DFT results

Calculations on a bilayer with InSe on top of GeH with r2SCAN+rVV10 with HSE06 band edges (remark: this method failed a lab check: barrier for holes) yield a valence band lineup (bottom layer measured from the top layer) of 1.347 eV.

Calculations on a-C:H (95 at.% C and 5 at.% H, ρ = 3.186 g/cm³) with r2SCAN+rVV10 (remark: a learned potential made the glass; the glass is under strong stress) yield a pressure P of 11.0 GPa.

With PBEsol, we obtain for Al2CO in R-3m an E_f of -1.32 eV per atom.

Calculations on WMoC2 in Pmm2 with r2SCAN yield a W 5d projected DOS at the Fermi level (states/eV per W atom) of 0.25, a Mo 4d projected DOS at the Fermi level (states/eV per Mo atom) of 0.24 and a C 2p projected DOS at the Fermi level (states/eV per C atom) of 0.078.

With r2SCAN, we obtain for Sc2Rh4ZnAl in P4/mmm an optical absorption per unit volume of a small spherical particle in water between 400 and 700 nm of 18 μm²/μm³ and an optical absorption per unit volume of a small spherical particle in water between 700 and 1350 nm of 5.0 μm²/μm³.

With r2SCAN, we obtain for Sc3O2S2 in C2/m a cell volume per atom of 15.9 Å3/atom.

With HSE06, we obtain for GdAg24InAl6F48 in P1 a computed E_gap of 2.82 eV.

With r2SCAN+rVV10, we obtain for TlIn2AcBr6 in R3 a V_zz(Tl) of 4.30 ×10²¹ V/m², an electric field gradient asymmetry η at the thallium nucleus of 0.00, a V_zz(Ac) of 16.2 ×10²¹ V/m² and an electric field gradient asymmetry η at the actinium nucleus of 0.00.

Calculations on La2IrB10 in Pbam with r2SCAN yield an occupation n_5d per La atom of 1.7, an occupied La 5d band center relative to the Fermi level of -4.31 eV, an occupation n_4f per La atom of 0.2, an occupied La 4f band center relative to the Fermi level of -2.69 eV, an occupation n_5d per Ir atom of 7.6 and an occupied Ir 5d band center relative to the Fermi level of -3.83 eV.

Calculations on NaCaBr3 in R-3 with r2SCAN+rVV10 yield a ratio of bulk modulus to shear modulus of 2.67, a longitudinal sound velocity v_L of 3.27 km/s, a v_t of 1.64 km/s, a Debye velocity of 1.83 km/s, a Debye temperature of 175 K and a lower limit of lattice thermal conductivity of 0.37 W m⁻¹ K⁻¹.

With r2SCAN, we obtain for LiPuAsO in P4/nmm a J_s of 0.70 T and a P(E_F) of 74 %.

With r2SCAN, we obtain for Y4PdSeS2 in P2/m a V_zz(Se) of 3.15 ×10²¹ V/m² and an electric field gradient asymmetry η at the selenium nucleus of 0.45.

Calculations on C12H9O3PSe in R3c with r2SCAN+rVV10 yield a hull distance of 379 meV/atom, a crystal binding energy relative to isolated atoms of 5.03 eV per atom and a density of 1.79 g/cm^3.

With HSE06 + spin-orbit coupling, we obtain for SnSe5 in C2/m an intrinsic electrical conductivity divided by the relaxation time at 600 K of 0.0051 ×10¹⁸ per Ω m s and an intrinsic electrical conductivity divided by the relaxation time at 900 K of 0.12 ×10¹⁸ per Ω m s.

Calculations on DyRuGa3 in Pm-3m with r2SCAN yield a density of 9.10 g/cm^3, an energy relative to competing phases of 3 meV/atom and a Fermi-level density of states of 0.33 per eV per atom.

With r2SCAN+rVV10, we obtain for Ba3CeTiS6 in R-3c an effective mass of electrons of 3.10 m₀.

Calculations on Ge substituting for B in cubic BAs with HSE06 (remark: further charges may be stable) yield a (+1/0) donor level above the valence band of 1.79 eV and a (+1/0) donor level below the conduction band of 0.04 eV.

Calculations on NiFeInO4 in R3m with r2SCAN+U yield a density of 6.20 g/cm^3.

Calculations on Ba2Zn3GaAl4 in P-4m2 with r2SCAN yield a Ba 5d projected DOS at the Fermi level (states/eV per Ba atom) of 0.50, a Zn 3d projected DOS at the Fermi level (states/eV per Zn atom) of 0.012, a Ga 4s projected DOS at the Fermi level (states/eV per Ga atom) of 0.021, a Ga 4p projected DOS at the Fermi level (states/eV per Ga atom) of 0.21 and an Al 3p projected DOS at the Fermi level (states/eV per Al atom) of 0.40.

With r2SCAN, we obtain for MoPt2GeSi2 in Pmc21 an unscreened intraband plasma energy of 3.58 eV, a minimum unscreened plasma energy over polarizations of 2.51 eV, an energy of the lowest plasmon mode of 20.19 eV, a fraction of incident sunlight absorbed by an opaque specimen of 53 %, a visible light transmission (VLT) through a 10 nm film of 24 % and a hyperbolic window width of 0.00 eV.

With r2SCAN, we obtain for tetragonal LaVO4 in I41/amd (at 1.5 GPa) a lowest zone-center optical phonon frequency (negative if imaginary) of 71.49 cm⁻¹, an average high-frequency dielectric constant of 3.941, a polarization-averaged long-wavelength refractive index of 1.985 and a birefringence n_∥ − n_⊥ relative to the optic axis of 0.201.

With r2SCAN, we obtain for Ti4CoCu in P4/mmm a Drude plasma frequency of 3.56 eV, a Fermi-surface rms average of v_F of 3.61 ×10⁵ m/s, a product of electrical resistivity ρ and carrier mean free path λ of 15.1 ×10⁻¹⁶ Ω m², a minimum unscreened plasma frequency of 2.51 eV, an ω_p,max of 3.98 eV and a resistivity–mean free path product along the best axis of 11.7 ×10⁻¹⁶ Ω m².

With r2SCAN, we obtain for V5Rh4Ir in P4/mmm a V 3d projected DOS at the Fermi level (states/eV per V atom) of 1.34, a Rh 4d projected DOS at the Fermi level (states/eV per Rh atom) of 0.40 and an Ir 5d projected DOS at the Fermi level (states/eV per Ir atom) of 0.40.

Calculations on a nanosheet of 1T-NbTe2 in P-3m1 (4L) with LDA yield a cleavage energy E_cl of 0.29 J/m^2.